Compound, Symmetry, Theory, Result
Cu2HgSiS4, I-42m, DFT (r2SCAN), band gap's slope at 300 K -0.31 meV/K; band gap's zero point shift -86 meV; band gap's shift at 300 K -146 meV; band gap's change from 0 to 300 K -60 meV; mean electronic permittivity 8.30
chalcopyrite ZnSnP2, I-42d, DFT (r2SCAN), band gap's slope at 300 K (by vibrations at a fixed lattice) -0.29 meV/K; band gap's zero point shift (by vibrations at a fixed lattice) -50 meV; band gap's shift at 300 K (by vibrations at a fixed lattice) -110 meV
Cd2TeSe, I-42d, DFT (r2SCAN), band gap's slope at 300 K (by thermal expansion) -0.02 meV/K; band gap's zero point shift (by thermal expansion) -8 meV; band gap's shift at 300 K (by thermal expansion) -9 meV
GeO, Pca21, DFT (r2SCAN), band gap's slope at 300 K (by vibrations at a fixed lattice) -0.58 meV/K; band gap's zero point shift (by vibrations at a fixed lattice) -243 meV; band gap's shift at 300 K (by vibrations at a fixed lattice) -357 meV
Cd7ZnTe8, F-43m, DFT (r2SCAN), band gap's slope at 300 K (by thermal expansion) -0.05 meV/K; band gap's zero point shift (by thermal expansion) -10 meV; band gap's shift at 300 K (by thermal expansion) -19 meV
Cu3GaAl2Se6, C2, DFT (r2SCAN), band gap's slope at 300 K (by vibrations at a fixed lattice) -0.16 meV/K; band gap's zero point shift (by vibrations at a fixed lattice) -44 meV; band gap's shift at 300 K (by vibrations at a fixed lattice) -75 meV
rock-salt PbTe, -, DFT (r2SCAN), band gap's slope at 300 K (by vibrations at a fixed lattice) -0.08 meV/K; band gap's zero point shift (by vibrations at a fixed lattice) -20 meV; band gap's shift at 300 K (by vibrations at a fixed lattice) -40 meV
hexagonal perovskite Ba5Ta4O15, -, DFT (r2SCAN), band gap's slope at 300 K (by vibrations at a fixed lattice) -0.54 meV/K; band gap's zero point shift (by vibrations at a fixed lattice) -478 meV; band gap's shift at 300 K (by vibrations at a fixed lattice) -562 meV
BiGaO3, Pcca, DFT (r2SCAN), band gap's slope at 300 K -0.53 meV/K; band gap's zero point shift -298 meV; band gap's shift at 300 K -385 meV; band gap's change from 0 to 300 K -87 meV; mean electronic permittivity 4.80
RuSbS, P21/c, DFT (r2SCAN), band gap's slope at 300 K (by vibrations at a fixed lattice) -0.41 meV/K; band gap's zero point shift (by vibrations at a fixed lattice) -90 meV; band gap's shift at 300 K (by vibrations at a fixed lattice) -164 meV
larnite (Ca2SiO4), -, DFT (r2SCAN), band gap's slope at 300 K (by vibrations at a fixed lattice) -1.34 meV/K; band gap's zero point shift (by vibrations at a fixed lattice) -823 meV; band gap's shift at 300 K (by vibrations at a fixed lattice) -1049 meV